First-principles data

According to r2SCAN+rVV10, C46H26Cl6 in P-1 has a first-neighbor distance r(C–H) of 1.08 Å, a shortest C–C bond length of 1.39 Å and a first-neighbor distance r(C–Cl) of 1.77 Å.
At the r2SCAN level, C15 HfFe2 in Fd-3m shows a log-log slope of magnetic moment versus volume of 1.10 and a hydrostatic bulk modulus of 157 GPa.